DFT results

DFT (r2SCAN) gives Y3Cu2 (space group Cmmm) a gravimetric H2 uptake in the first step of 0.51 %.